Computed values

At the r2SCAN level, InSnBi in I4mm shows a volume of the conventional unit cell of 171.4 Å³ and a number of formula units Z of 2.
At the HSE06 level, monoclinic actinium tantalum oxide AcTaO4 in P21/c shows a conventional cell volume of 343.7 Å³ and a number of atoms in the cell of 24.
At the vdW-DF3-opt1 level, B3As2Sb in P-4m2 shows a unit cell volume (Z = 2) of 181.8 Å³.
At the r2SCAN+rVV10 level, trigonal hafnium tantalum molybdenum sulfide Hf2TaMoS8 in P3m1 shows a conventional cell volume (12 atoms) of 245.1 Å³.